[r²SCAN] KBeUS4 [P21/m]: electron effective mass mn* (density of states) = 4.8 m_e, electron effective density of states (Nc) at 300 K = 2.6e+20 cm⁻³, ΔE to next CB (same spin) = 0.27 eV, mh = 0.37 m_e, hole density-of-states effective mass = 0.66 m_e, effective valence band density of states (300 K) = 1.3e+19 cm⁻³
[r²SCAN] PtGeS [P2_13, cubic]: electron effective mass mn* (density of states) = 5.7 m_e, electron effective density of states (Nc) at 300 K = 3.4e+20 cm⁻³, gap to the next-higher conduction band = 0.00 eV, mh = 0.37 m_e, hole density-of-states effective mass = 2.1 m_e, effective valence band density of states (300 K) = 7.5e+19 cm⁻³
[r²SCAN] Ag3CuS2 [I4_1/amd, tetragonal]: electron effective mass mn* (density of states) = 0.35 m_e, electron effective density of states (Nc) at 300 K = 5.3e+18 cm⁻³, gap to the next-higher conduction band = 0.55 eV, mh = 0.70 m_e, hole density-of-states effective mass = 1.1 m_e, effective valence band density of states (300 K) = 2.8e+19 cm⁻³
[r²SCAN] calcium orthosilicate [P2_1/m, monoclinic]: electron effective mass mn* (density of states) = 0.48 m_e, electron effective density of states (Nc) at 300 K = 8.3e+18 cm⁻³, gap to the next-higher conduction band = 0.85 eV, mh = 3.0 m_e, hole density-of-states effective mass = 5.2 m_e, effective valence band density of states (300 K) = 3e+20 cm⁻³
[r²SCAN] YAg2O4 [C2/c, monoclinic]: electron effective mass mn* (density of states) = 3.2 m_e, electron effective density of states (Nc) at 300 K = 1.4e+20 cm⁻³, ΔE to next CB (same spin) = 0.00 eV, mh = 8.0 m_e, hole density-of-states effective mass = 13 m_e, effective valence band density of states (300 K) = 1.2e+21 cm⁻³
[r2SCAN+rVV10] tristrontium diphosphide [P-3m1, trigonal]: electron effective mass mn* (density of states) = 0.79 m_e, electron effective density of states (Nc) at 300 K = 1.8e+19 cm⁻³, gap to the next-higher conduction band = 1.52 eV, mh = 0.56 m_e, hole density-of-states effective mass = 0.85 m_e, effective valence band density of states (300 K) = 2e+19 cm⁻³
[r²SCAN] Li2PbNpO6 [R3, rhombohedral]: electron effective mass mn* (density of states) = 1.4 m_e, electron effective density of states (Nc) at 300 K = 4.3e+19 cm⁻³, ΔE to next CB (same spin) = 0.76 eV, hole density-of-states effective mass = 35 m_e, effective valence band density of states (300 K) = 5.2e+21 cm⁻³, spacing between the uppermost valence band and the next one of like spin = 0.44 eV
[r2SCAN+rVV10] Cs4HCl2F [P2/m, monoclinic]: electron effective mass mn* (density of states) = 0.78 m_e, electron effective density of states (Nc) at 300 K = 1.7e+19 cm⁻³, gap to the next-higher conduction band = 0.02 eV, mh = 7.4 m_e, hole density-of-states effective mass = 6.9 m_e, effective valence band density of states (300 K) = 4.6e+20 cm⁻³
[r2SCAN+rVV10] Hg2SIBr [C2/m]: electron effective mass mn* (density of states) = 0.26 m_e, electron effective density of states (Nc) at 300 K = 3.3e+18 cm⁻³, gap to the next-higher conduction band = 0.52 eV, mh = 1.5 m_e, hole density-of-states effective mass = 3.3 m_e, effective valence band density of states (300 K) = 1.5e+20 cm⁻³
[r²SCAN] Na3Li2PuO6 [C2/m, monoclinic]: electron effective mass mn* (density of states) = 6.3 m_e, electron effective density of states (Nc) at 300 K = 4e+20 cm⁻³, ΔE to next CB (same spin) = 0.02 eV, separation between Ec↑ and Ec↓ = 0.17 eV, mh = 3.8 m_e, hole density-of-states effective mass = 5.2 m_e
[r²SCAN] cesium hexafluoroosmate(IV) [P-3m1, trigonal]: electron effective mass mn* (density of states) = 24 m_e, electron effective density of states (Nc) at 300 K = 2.9e+21 cm⁻³, ΔE to next CB (same spin) = 0.01 eV, hole density-of-states effective mass = 24 m_e, effective valence band density of states (300 K) = 2.9e+21 cm⁻³, spacing between the uppermost valence band and the next one of like spin = 0.02 eV
[r²SCAN] CaBiGa2O6 [R3, rhombohedral]: electron effective mass mn* (density of states) = 0.67 m_e, electron effective density of states (Nc) at 300 K = 1.4e+19 cm⁻³, ΔE to next CB (same spin) = 3.96 eV, mh = 6.7 m_e, hole density-of-states effective mass = 20 m_e, effective valence band density of states (300 K) = 2.2e+21 cm⁻³